DFT results

[r2SCAN+rVV10] InAs (110) on top of AlInAs2 (112) [zincblende (110)], fit 2 (remark: not checked against measurements): valence offset (film less substrate) = 0.17 eV, conduction offset (film less substrate) = -0.93 eV
[r2SCAN] monoclinic Na2Hf2O5 in C2/m, No. 12, +1.5% strain along the [100] axis, no transverse cell relaxation: lowest optical phonon at the zone centre (negative if imaginary) = 41.33 cm⁻¹, mean electronic relative permittivity = 2.890, long-wavelength refractive index (mean over directions) = 1.700
[PBEsol+DMFT] Nb2B in R-3m, on the lattice of Zr2B: largest lasting moment of a d shell in the paramagnet = 0.266 μB, largest instantaneous moment of a d shell = 1.831 μB, mass enhancement of the quasiparticles = 1.170
[r2SCAN] tetragonal CrFeRu2 in P4/mmm, No. 123: field gradient Vzz (Ru) = -1.78 ×10²¹ V/m², field gradient's asymmetry (Ru) = 0.48, quadrupole coupling size (Ru) = 19.8 MHz, highest NQR line (Ru) = 5.70 MHz
[MACE-MPA-0 (machine-learned potential)] hexagonal Ta2Rh2GaAl in P-6m2, No. 187: shear modulus (Hill average) = 53.23 GPa, Young's modulus (Hill average) = 147.3 GPa, elastic constant C11 = 332.9 GPa, elastic constant C12 = 201.8 GPa, elastic constant C13 = 137.6 GPa, elastic constant C33 = 301.2 GPa
[r2SCAN] monoclinic Ga4TiO8 (20-1) in C2/m, No. 12, outermost layer O, subsurface Ga, from the bulk band edges: surface electron affinity = 6.02 eV
[rev-vdW-DF2] tetragonal CaIn2O4 (calcium indate) in I4/mmm, No. 139: volume = 13.2 Å³/atom
[r2SCAN] SrTa on amorphous ZrO2 (remark: a learned potential made the glass): work function of the parted electrode = 2.83 eV, unrelaxed work of separation = 3.25 J/m²
[r2SCAN] RbNiPuS3 in Cmcm: quadrupole coupling size (Ni) = 43.2 MHz, highest NQR line (Ni) = 22.1 MHz
[r2SCAN+rVV10] FrRuS2 in Immm: hole mass (along b) = 2.0 m_e, hole mass (along a) = 2.0 m_e, hole mass (along c) = 4.0 m_e
[r2SCAN] orthorhombic BaPt2Al5 in Immm, No. 71: interband ε2 (0.5 eV) = 29, interband ε2 (0.75 eV) = 30, interband ε2 (1 eV) = 32, interband ε2 (1.25 eV) = 30, interband ε2 (1.5 eV) = 23, interband ε2 (2 eV) = 15
[r2SCAN+rVV10] tetragonal Mg8Al (411) in I4/mmm, No. 139: work function = 3.68 eV
[r2SCAN+rVV10] film of YZn (110) on ScVO4 (110): shortest distance across = 2.10 Å, interface dipole = -1.31 eV
[r2SCAN+rVV10] film of Na (110) on YH2 (111), fit 3: work of separation = 0.539 J/m², shortest distance across = 2.39 Å, contact potential = -0.0246 eV
[r2SCAN] tetragonal BaZn2Ga2 in P4/nmm, No. 129: plasma frequency = 5.33 eV, rms Fermi velocity = 7.66 ×10⁵ m/s, resistivity times mean free path = 13.7 ×10⁻¹⁶ Ω m², lowest plasma frequency = 4.58 eV, highest plasma frequency = 5.67 eV, resistivity times mean free path along best axis = 11.9 ×10⁻¹⁶ Ω m²
[r2SCAN+U] monoclinic RbLiPuCl5 in C2/c, No. 15: site moments (Pu) = 4.72 μB